Computed values

* ordered Sn0.25Si0.75O2 (Immm), -0.75% strain applied along the [100] axis: PBEsol electron effective mass 0.35 m₀